DFT results

## K8At5Br3 (R-3m), point defect Se_Br
r²SCAN+rVV10 with HSE06 band edges results
remark: further charges may be stable
ZPL position for electron capture by a center of charge 0: 2.31 eV
relaxation energy for electron capture in charge state 0: 0.46 eV
⟨ħω⟩ (e⁻ capture, initial q = 0): 16 meV
Huang–Rhys factor S (lower bound, electron capture, q = 0): 29.8
classical ΔE_b for nonradiative electron capture at charge 0: 1.86 eV
luminescence band maximum for radiative capture of an electron by the defect with charge 0: 1.85 eV

## Zn3SeS2 (Cc), point defect V_Se
r²SCAN with HSE06 band edges results
remark: further charges may be stable
ZPL position for electron capture by a center of charge +1: 1.83 eV
relaxation energy for electron capture in charge state +1: 1.17 eV
⟨ħω⟩ (e⁻ capture, initial q = +1): 14 meV
Huang–Rhys factor S (lower bound, electron capture, q = +1): 85.6
classical ΔE_b for nonradiative electron capture at charge +1: 0.09 eV
luminescence band maximum for radiative capture of an electron by the defect with charge +1: 0.66 eV

## antifluorite sodium sulfide, point defect S_i
r²SCAN with HSE06 band edges results
remark: further charges may be stable
zero-phonon line energy E_ZPL for capture of a hole by the defect with charge -2: 2.70 eV
relaxation energy for hole capture in charge state -2: 0.63 eV
⟨ħω⟩ (h⁺ capture, initial q = -2): 26 meV
Huang–Rhys factor (lower bound) for hole capture in the -2 charge state: 24.2
classical activation energy for non-radiative capture of a hole by the defect with charge -2: 1.70 eV
luminescence band maximum for radiative capture of a hole by the defect with charge -2: 2.07 eV

## BiGaTeO6 (P312), Bi vacancy
r²SCAN with HSE06 band edges results
ZPL position for electron capture by a center of charge -2: 2.86 eV
relaxation energy for electron capture in charge state -2: 1.24 eV
⟨ħω⟩ (e⁻ capture, initial q = -2): 61 meV
Huang–Rhys factor S (lower bound, electron capture, q = -2): 20.3
classical ΔE_b for nonradiative electron capture at charge -2: 0.52 eV
luminescence band maximum for radiative capture of an electron by the defect with charge -2: 1.61 eV

## delafossite YCuO2 (R-3m), point defect H_i
r²SCAN with HSE06 band edges results
zero-phonon line energy E_ZPL for capture of a hole by the defect with charge -1: 2.28 eV
relaxation energy for hole capture in charge state -1: 0.48 eV
⟨ħω⟩ (h⁺ capture, initial q = -1): 64 meV
Huang–Rhys factor (lower bound) for hole capture in the -1 charge state: 7.6
classical activation energy for non-radiative capture of a hole by the defect with charge -1: 1.67 eV
luminescence band maximum for radiative capture of a hole by the defect with charge -1: 1.80 eV

## MgZn3Se4 (P-43m), point defect V_Mg
r²SCAN with HSE06 band edges results
remark: further charges may be stable
ZPL position for electron capture by a center of charge -1: 1.36 eV
relaxation energy for electron capture in charge state -1: 0.54 eV
⟨ħω⟩ (e⁻ capture, initial q = -1): 18 meV
Huang–Rhys factor S (lower bound, electron capture, q = -1): 30.2
classical ΔE_b for nonradiative electron capture at charge -1: 0.32 eV
luminescence band maximum for radiative capture of an electron by the defect with charge -1: 0.83 eV

## YSc3O6 (Ia-3), N on O's site
r²SCAN with HSE06 band edges results
remark: further charges may be stable
ZPL position for electron capture by a center of charge 0: 3.25 eV

## Hg3CdS4 (Pmn2_1), point defect V_Hg, 2a site at (0, 0.17, 0)
r²SCAN+rVV10 with HSE06 band edges results
remark: further charges may be stable
ZPL position for electron capture by a center of charge +1: 0.64 eV
relaxation energy for electron capture in charge state +1: 0.58 eV
⟨ħω⟩ (e⁻ capture, initial q = +1): 33 meV
classical ΔE_b for nonradiative electron capture at charge +1: 0.00 eV

## Mg3ZnTe4 (P-43m), point defect V_Zn
r²SCAN+rVV10 with HSE06 band edges results
ZPL position for electron capture by a center of charge -1: 1.48 eV
relaxation energy for electron capture in charge state -1: 0.43 eV
⟨ħω⟩ (e⁻ capture, initial q = -1): 24 meV
Huang–Rhys factor S (lower bound, electron capture, q = -1): 18.4
classical ΔE_b for nonradiative electron capture at charge -1: 0.63 eV
luminescence band maximum for radiative capture of an electron by the defect with charge -1: 1.05 eV

## Ba4TiN4 (P-1), interstitial H
r²SCAN with HSE06 band edges results
ZPL position for electron capture by a center of charge 0: 0.87 eV
relaxation energy for electron capture in charge state 0: 1.19 eV

## Cd2GeSiP4 (I-4), O on P's site
r²SCAN with HSE06 band edges results
ZPL position for electron capture by a center of charge 0: 1.14 eV
relaxation energy for electron capture in charge state 0: 0.49 eV
⟨ħω⟩ (e⁻ capture, initial q = 0): 30 meV
Huang–Rhys factor S (lower bound, electron capture, q = 0): 16.3
classical ΔE_b for nonradiative electron capture at charge 0: 0.21 eV
luminescence band maximum for radiative capture of an electron by the defect with charge 0: 0.65 eV

## octalithium plumbate (Li8PbO6) (R-3), point defect V_Li, at (0.02, 0.37, 0.88), Wyckoff 18f
r²SCAN with HSE06 band edges results
remark: further charges may be stable
ZPL position for electron capture by a center of charge 0: 2.94 eV
relaxation energy for electron capture in charge state 0: 1.20 eV
⟨ħω⟩ (e⁻ capture, initial q = 0): 62 meV
Huang–Rhys factor S (lower bound, electron capture, q = 0): 19.4
classical ΔE_b for nonradiative electron capture at charge 0: 0.63 eV
luminescence band maximum for radiative capture of an electron by the defect with charge 0: 1.74 eV

## InAl3N4 (Cm), point defect C_N, 2a site at (0.69, 0, 0.69)
r²SCAN with HSE06 band edges results
ZPL position for electron capture by a center of charge 0: 2.26 eV
relaxation energy for electron capture in charge state 0: 0.76 eV
⟨ħω⟩ (e⁻ capture, initial q = 0): 72 meV
Huang–Rhys factor S (lower bound, electron capture, q = 0): 10.6
classical ΔE_b for nonradiative electron capture at charge 0: 0.73 eV
luminescence band maximum for radiative capture of an electron by the defect with charge 0: 1.49 eV

## Zn5Se4S (R3m), point defect V_Se, 3a site at (0, 0, 0.95)
r²SCAN with HSE06 band edges results
remark: further charges may be stable
ZPL position for electron capture by a center of charge +1: 1.63 eV
relaxation energy for electron capture in charge state +1: 1.23 eV
⟨ħω⟩ (e⁻ capture, initial q = +1): 12 meV
Huang–Rhys factor S (lower bound, electron capture, q = +1): 100.1
classical ΔE_b for nonradiative electron capture at charge +1: 0.03 eV

## SrWON2 (P1), C on O's site, site 1a at 0.25 0.75 0.27
r²SCAN with HSE06 band edges results
zero-phonon line energy E_ZPL for capture of a hole by the defect with charge -2: 0.92 eV
relaxation energy for hole capture in charge state -2: 0.49 eV
⟨ħω⟩ (h⁺ capture, initial q = -2): 55 meV
Huang–Rhys factor (lower bound) for hole capture in the -2 charge state: 8.9
classical activation energy for non-radiative capture of a hole by the defect with charge -2: 0.09 eV

## yttrium scandate (YScO3) (P6_3cm), point defect Mg_Y, on the 4b lattice site, (x, y, z) = (1/3, 2/3, 0.04)
r²SCAN with HSE06 band edges results
remark: further charges may be stable
ZPL position for electron capture by a center of charge 0: 3.85 eV
relaxation energy for electron capture in charge state 0: 1.29 eV
⟨ħω⟩ (e⁻ capture, initial q = 0): 59 meV
Huang–Rhys factor S (lower bound, electron capture, q = 0): 21.7
classical ΔE_b for nonradiative electron capture at charge 0: 1.28 eV
luminescence band maximum for radiative capture of an electron by the defect with charge 0: 2.57 eV

## barium tungstate-II, point defect V_O, on the 4e position, fractional coordinates 0.22, 0.73, 0.55
r²SCAN with HSE06 band edges results
remark: further charges may be stable
zero-phonon line energy E_ZPL for capture of a hole by the defect with charge +1: 3.79 eV
relaxation energy for hole capture in charge state +1: 0.82 eV
⟨ħω⟩ (h⁺ capture, initial q = +1): 70 meV
classical activation energy for non-radiative capture of a hole by the defect with charge +1: 2.68 eV
luminescence band maximum for radiative capture of a hole by the defect with charge +1: 2.97 eV
emission FWHM at room temperature for hole capture in charge state +1: 0.60 eV

## beta-sodium borohydride (P4_2/nmc), point defect Sr_Na
r²SCAN with HSE06 band edges results
zero-phonon line energy E_ZPL for capture of a hole by the defect with charge 0: 6.46 eV
relaxation energy for hole capture in charge state 0: 0.55 eV
⟨ħω⟩ (h⁺ capture, initial q = 0): 111 meV
Huang–Rhys factor (lower bound) for hole capture in the 0 charge state: 5.0
classical activation energy for non-radiative capture of a hole by the defect with charge 0: 15.76 eV
luminescence band maximum for radiative capture of a hole by the defect with charge 0: 5.90 eV

## Sr2YAg5S6 (C2/m), point defect V_Y
r²SCAN with HSE06 band edges results
remark: further charges may be stable
ZPL position for electron capture by a center of charge +1: 1.43 eV
relaxation energy for electron capture in charge state +1: 1.61 eV
⟨ħω⟩ (e⁻ capture, initial q = +1): 20 meV
Huang–Rhys factor S (lower bound, electron capture, q = +1): 81.1
classical ΔE_b for nonradiative electron capture at charge +1: 0.00 eV

## LiCl·H2O (Cmcm), point defect O_i
r²SCAN with HSE06 band edges results
ZPL position for electron capture by a center of charge 0: 3.67 eV
relaxation energy for electron capture in charge state 0: 3.97 eV

## α-Si3N4 (P31c), Sr on Si's site, site 6c at 0.08 0.51 0
DD-RSH-CAM results
ZPL position for electron capture by a center of charge -1: 3.62 eV
relaxation energy for electron capture in charge state -1: 1.02 eV
⟨ħω⟩ (e⁻ capture, initial q = -1): 91 meV
Huang–Rhys factor S (lower bound, electron capture, q = -1): 11.2
classical ΔE_b for nonradiative electron capture at charge -1: 1.67 eV
luminescence band maximum for radiative capture of an electron by the defect with charge -1: 2.60 eV

## scheelite hafnium germanate, point defect O_i
HSE results
ZPL position for electron capture by a center of charge +1: 5.28 eV
relaxation energy for electron capture in charge state +1: 1.53 eV
luminescence band maximum for radiative capture of an electron by the defect with charge +1: 3.75 eV
luminescence band width at room temperature for capture of an electron by the defect with charge +1: 0.88 eV

## CdPtGeO5 (C2/c), point defect F_O, on the 4e position, fractional coordinates 0, 0.09, 0.25
r²SCAN with HSE06 band edges results
zero-phonon line energy E_ZPL for capture of a hole by the defect with charge 0: 1.75 eV
relaxation energy for hole capture in charge state 0: 0.60 eV
⟨ħω⟩ (h⁺ capture, initial q = 0): 59 meV
Huang–Rhys factor (lower bound) for hole capture in the 0 charge state: 10.3
classical activation energy for non-radiative capture of a hole by the defect with charge 0: 0.55 eV
luminescence band maximum for radiative capture of a hole by the defect with charge 0: 1.15 eV

## lutetium gallium garnet (Lu3Ga5O12) (Ia-3d), point defect Mn_Ga, crystallographic site 24d, x/a = 0.38, y/b = 0, z/c = 0.25
r²SCAN with HSE06 band edges results
zero-phonon line energy E_ZPL for capture of a hole by the defect with charge 0: 2.62 eV
relaxation energy for hole capture in charge state 0: 1.15 eV
⟨ħω⟩ (h⁺ capture, initial q = 0): 66 meV
Huang–Rhys factor (lower bound) for hole capture in the 0 charge state: 17.4
classical activation energy for non-radiative capture of a hole by the defect with charge 0: 0.47 eV
luminescence band maximum for radiative capture of a hole by the defect with charge 0: 1.47 eV